Calculated properties

At the SG4 level, ScHfN$_{2}$ (R$\bar{3}$m, no. 166) shows a volume of 11.2 Å³/atom. At the r²SCAN level, Sr$_{2}$Mo$_{3}$As$_{3}$ (P$\bar{6}$m2, no. 187) shows a colour CIELAB (L*) of 72, a colour CIELAB (a*) of 0.00, a colour CIELAB (b*) of 1 and a colour CIELAB (C*) of 1. At the r²SCAN level, ScPdPtAl (F-43m) shows an interband ε2 (0.5 eV) of 59, an interband ε2 (0.75 eV) of 53, an interband ε2 (1 eV) of 26, an interband ε2 (1.25 eV) of 22, an interband ε2 (1.5 eV) of 13 and an interband ε2 (2 eV) of 5.4. At the PBEsol level, the neutral V$_\text{Cu}$ defect in Ir$_{4}$Cu$_{3}$O$_{12}$ (Im$\bar{3}$, no. 204) (38-atom cell) shows a density of states within about 0.4 eV of the Fermi level of 0.815 states/eV per atom. According to r²SCAN+U, Ce$_{5}$Hf$_{2}$O$_{12}$ (C2/m, no. 12) has an electrons per atom (filled shells, O 2p) of 4.8 and a band centre from the Fermi level (filled shells, O 2p) of -4.04 eV. According to r²SCAN+rVV10, amorphous La38Nb34Hf28 oxide (remark: a learned potential made the glass) has a harmonic heat capacity (100 K) of 0.158 J/(g K), a harmonic heat capacity (150 K) of 0.229 J/(g K), a harmonic heat capacity (200 K) of 0.282 J/(g K), a harmonic heat capacity (250 K) of 0.321 J/(g K), a harmonic heat capacity (300 K) of 0.349 J/(g K) and a harmonic heat capacity (400 K) of 0.384 J/(g K). According to r²SCAN, Ag$_{2}$HfF$_{6}$ (P4$_{2}$/mnm, no. 136) has a field gradient Vzz (Ag) of -3.03 ×10²¹ V/m², a field gradient's asymmetry (Ag) of 0.84, a field gradient Vzz (Hf) of 6.97 ×10²¹ V/m², a field gradient's asymmetry (Hf) of 0.35, a quadrupole coupling size (Hf) of 568 MHz and a highest NQR line (Hf) of 120 MHz. According to Boltzmann equation in r²SCAN, with Te's mass set to 32.1, Hg$_{2}$BeTe$_{3}$ (Cmc2$_{1}$, no. 36) (temperature: 300, mass of: Te, mass: 32.1) has a mean lattice thermal conductivity at 300 K by the Boltzmann equation in r2SCAN, with one element's mass changed of 0.76 W/(m K), a lattice thermal conductivity in its best direction at 300 K by the Boltzmann equation in r2SCAN, with one element's mass changed of 0.97 W/(m K), a lattice thermal conductivity in its worst direction at 300 K by the Boltzmann equation in r2SCAN, with one element's mass changed of 0.62 W/(m K), a ratio of the best direction's lattice thermal conductivity to the worst's at 300 K by the Boltzmann equation in r2SCAN, with one element's mass changed of 1.57, a mean lattice thermal conductivity with one isotope of each element at 300 K by the Boltzmann equation in r2SCAN, with one element's mass changed of 0.76 W/(m K) and a mean width of the phonons, as a share of their frequency, at 300 K by the Boltzmann equation in r2SCAN, with one element's mass changed of 4.70 %. At the r²SCAN level, SrMgB$_{12}$ (P4/mmm, no. 123) shows an energy of formation of -0.28 eV/atom. According to r²SCAN+rVV10, Ta$_{3}$WSeS$_{7}$ (R3m, no. 160) has an energy of formation of -1.09 eV/atom. At the r²SCAN level, N$_\text{O}$-Hf$_\text{Al}$ in alpha-Al$_{2}$O$_{3}$ shows a transition level above valence band (+2/+1) of 0.10 eV, a transition level above valence band (+1/0) of 1.41 eV, a transition level above valence band (0/-1) of 6.72 eV and a transition level above valence band (-1/-2) of 7.02 eV. At the r²SCAN level, MgCuO₂ (I4₁/amd) (at 600 kelvin) shows a median speed (heat carriers along the worst direction) of 2.4 km/s and a median lifetime (heat carriers along the worst direction) of 7.0 ps. At the r²SCAN with spin–orbit coupling level, LaInS$_{3}$ (P2$_{1}$/m, no. 11) shows a valence spin splitting of 0.00 meV, a valence spin splitting coefficient α of 0.00 eV Å, a conduction spin splitting of 0.00 meV and a conduction spin splitting coefficient α of 0.00 eV Å. According to spin-polarised G₀W₀@HSE06, K2LiTi5O12 (P1) (start: HSE06) has a margin from the conduction edge up to the lowest empty d level by G0W0 from HSE06 of 2.41 eV. According to HSE06, Zn$_{2}$TeS (Cm, no. 8) has a calculated least direct gap of 2.11 eV. According to optB86b-vdW, C$_{2}$H$_{8}$N$_{4}$O$_{3}$ (P2$_{1}$/c, no. 14) (remark: doubtful) has a mean electron mass of 3.37 m_e. At the HSE06 level, GeSe$_{2}$ (Fd$\bar{3}$m, no. 227) shows a calculated band gap of 0.00 eV. When GeSe2 (amorphous) is measured, the optical gap is 2.24 eV (298 K, approximate). According to r²SCAN, M'-LuTaO$_{4}$ (at 300 K) has a lattice thermal conductivity (a) of 5.5 W/(m K), a lattice thermal conductivity (b) of 3.0 W/(m K) and a lattice thermal conductivity (c) of 5.8 W/(m K). At the HSE06 level, the Tm$_\text{Hg}$ defect in HgZnS$_{2}$ (Pmn2$_{1}$, no. 31) (remark: 4f levels left out) shows a transition level above valence band (+1/0) of 1.48 eV and a transition level below conduction band (+1/0) of 0.01 eV. According to PBEsol, AgInTe$_{2}$O$_{8}$ (C2/m, no. 12) has a lowest optical phonon at the zone centre (negative if imaginary) of 55.75 cm⁻¹. According to r²SCAN, BiIr4S8 (C2/m) has an electrons per atom (filled shells, S 3p) of 4.4 and a band centre from the Fermi level (filled shells, S 3p) of -4.65 eV. At the r²SCAN+rVV10 level, CrVTe$_{4}$ (C2/m, no. 12) shows an electrons per atom (filled shells, Te 5p) of 4.3 and a band centre from the Fermi level (filled shells, Te 5p) of -2.58 eV. According to vdW-DF-cx, SrTiIrAl (F-43m) has a bulk modulus of 115 GPa. At the HSE06 with spin–orbit coupling level, electrons in CsBeF3 (Pnma) shows a Seebeck coefficient at 300 K (doping 1e+18 per cm³) of -409 μV/K, a Seebeck coefficient at 300 K (doping 1e+19 per cm³) of -218 μV/K and a Seebeck coefficient at 300 K (doping 1e+20 per cm³) of -72 μV/K.